Calculated properties

Within r²SCAN, Al₃PS₆ (space group R3̄) is found to have a total magnetic moment per formula unit of 0.00 μB. intermetallic La₂Ru₃Ga (space group R3̄m) was studied in PBEsol, where its magnetic moment equals 0.00 μB/formula unit. Within r²SCAN, intermetallic ZrVZn (space group R3m) is found to have a magnetic moment per formula unit of 0.19 μB. Nb₆SnSb (niobium tin antimonide) (space group Pm3̄) was studied in r²SCAN, where its net magnetic moment equals 0.00 μB/formula unit. Cu2MnSn (space group Cmcm) was studied in PBEsol (remark: another spin order may be lower), where its total magnetic moment per formula unit equals 3.26 μB. ZrCoCuZn (space group F-43m) was studied in MS-B86bl (remark: another spin order may be lower), where its magnetic moment per formula unit equals 1.67 μB. Within r²SCAN+rVV10, Ba₂Ru₂HgAs₂ (barium ruthenium mercury arsenide) (space group P4/mmm) is found to have a total spin moment of 0.00 μB/formula unit. Rb₆C₃₂Te₉ (space group Pmm2) was studied in r²SCAN+rVV10, where its total magnetic moment equals 0.00 μB/formula unit. Ru2Pt3Ag3 (space group Pmm2) was studied in PBEsol (remark: another spin order may be lower), where its magnetic moment per formula unit equals 2.61 μB. Within r²SCAN, Fe₃Ge₂As (space group P6/mmm) is found to have a magnetic moment per formula unit of 0.00 μB. Within r²SCAN, ZrTi₅N₄ (zirconium titanium nitride) (space group C2/m) is found to have a net moment of 0.00 μB/formula unit. Within rev-vdW-DF2, MoVTi2Se8 (space group P2/m) (remark: another spin order may be lower) is found to have a magnetic moment of 0.60 μB per formula unit. Within r²SCAN, Ga₂TeSe₂ (space group Cc) is found to have a magnetic moment of 0.00 μB per formula unit. Within RPBE, Heusler Ru₂MnGe (remark: in its own antiferromagnetic order) is found to have a magnetic moment of 0.00 μB/formula unit. Within r²SCAN+rVV10, intermetallic HfIrPtNi (space group Pmmm) is found to have a magnetic moment per formula unit of 0.63 μB. LiPdTe2 (space group R-3m) was studied in r²SCAN, where its net moment m per formula unit equals 0.00 Bohr magnetons.